{"formula": "CuNCO", "sg": "P21/m", "case": "-0.75% biaxial strain in the (001) plane", "xc": "HSE06+D3", "remark": "doubtful", "orientationally averaged effective hole mass (harmonic average) [m_0]": 1.654}